C6O3N6 [P63/m] / r2SCAN+rVV10 shifted to the HSE06 gap / ordinary-ray index of refraction at a wavelength of 589 nm: 2.28 / refractive index n in the crystallographic c direction at λ = 589 nm: 1.44
K₄ZnAs₂ [#166], conduction-band electrons / r2SCAN with spin–orbit coupling / absolute Seebeck coefficient S(T = 600 K) at doping level N = 1e+18 cm⁻³: -417 μV/K / absolute Seebeck coefficient S(T = 600 K) at doping level N = 1e+19 cm⁻³: -226 μV/K / absolute Seebeck coefficient S(T = 600 K) at doping level N = 1e+20 cm⁻³: -78 μV/K
Au on InP(001) / r²SCAN / interfacial energy: 0.389 J m⁻²
Al₂VBr₈ [#15] / r2SCAN+U+rVV10 / Weiss constant θ: -3.2 K
Ca₃In₃SnBi₂ [#189] / r2SCAN+rVV10 / real part of the dielectric function at 633 nm: 2.4 / optical dielectric constant (imaginary part, 633 nm): 16
Sr₂Rh₃Ir₂B₄ [#69] / r²SCAN / mean imaginary part of the interband dielectric function from 800 to 2500 nm: 19
RbBaAs₃ [#12] / r2SCAN+rVV10 / calculated min. direct gap: 0.61 eV
Na₂PuTiSe₄ [#10] / HSE06 / calculated E_gap: 1.0 eV
Ba₄N₂F [#166] / r2SCAN+rVV10 / K0: 30 GPa
Ta₇Rh₆ [#166] / HSE06 (remark: doubtful: it includes the strain energy of another functional's geometry) / enthalpy of formation: -0.6 eV/atom
TlSn4 [R-3m] / r²SCAN (remark: with spin-orbit coupling) / decomposition energy (negative if stable): 107 meV per atom
Cs2B12H12 [Fm-3] / r²SCAN / enthalpy of formation: -0.4 eV/atom
La₈Bi₂Te₄SeS [#12] / BEEF-vdW / near-Fermi-level density of states (DOS, window half-width ≈ 0.4 eV): 0.733 states/eV per atom
Li₄Ca₃Mn₂N₆ [#12] / HSE06 / calculated E_gap: 1.2 eV
alpha-quartz GeO2 [P3121], Al on Ge's site next to interstitial H / HSE06 / E_bind (neutral defects, energy released on pairing): 4.99 eV
NaBa3Os2O9 [P63/mmc] / r²SCAN / modulus of the Os atomic spin moment with SO coupling: 0.61 Bohr magnetons / total spin moment (SOC included): 2.98 μB per formula unit